Calculated properties

* La2PBr2 (space group P-3m1): rev-vdW-DF2 cell volume V 156.2 Å³, number of formula units Z 1
* Mo₂S₆Ti (space group Cm, monoclinic): r2SCAN+D3(BJ) cell volume V 325.6 Å³, number of formula units Z 2
* GeMnNi (space group P-62m, hexagonal): r2SCAN cell volume V (9 atoms) 119.1 Å³
* Al₂In₄La₃ (space group C2/m, monoclinic): HSE06 cell volume V 482.3 Å³, number of atoms in the cell 18
* stannite-type CdCu₂SiTe₄: PBE cell volume V (16 atoms) 463.1 Å³
* IrSiZr (space group Pnma, orthorhombic): PET-MAD-S 1.6 (machine-learned potential) cell volume V (12 atoms) 192.9 Å³, volume per atom 16.08 Å³
* AlB2-type chromium diboride: vdW-DF2 cell volume V (Z = 1) 24.09 Å³
* Ni₄P₄Tb₃ (space group Immm, orthorhombic): r2SCAN cell volume V (Z = 2) 340.6 Å³, volume per atom 15.48 Å³
* Zr2Ge (space group P4/nmm): r2SCAN+D3(BJ)-ATM+SOC cell volume V (Z = 2) 119.7 Å³
* BiLaOS₂ (space group P4/nmm, tetragonal): r2SCAN cell volume V 230.8 Å³, number of formula units Z 2, volume per atom 23.08 Å³
* Cs₃I₉Sn₂ (space group P3m1, trigonal): r2SCAN+rVV10 cell volume V 616.0 Å³, number of atoms in the cell 14
* Ba4TiBi4 (space group P-43n): r2SCAN+rVV10 cell volume V 3017 Å³, number of atoms in the cell 72
* MoSi2-type Au2Al (space group I4/mmm): PET-OMat-S (machine-learned potential) cell volume V (6 atoms) 100.4 Å³, volume per atom 16.73 Å³
* TaMoS2Te2 (space group P-6m2): rev-vdW-DF2 cell volume V (6 atoms) 129.3 Å³
* KSbSeTe (space group R3m, rhombohedral): rVV10 cell volume V (hexagonal axes) 399.4 Å³, number of atoms in the cell 12
* Ca₄O₁₉P₆ (space group P-1, triclinic): r2SCAN cell volume V 747.0 Å³, number of formula units Z 2